compound & space group & method & formation energy per atom [eV per atom] \\
\hline
SnC & R3m & HSE06 & 0.8 \\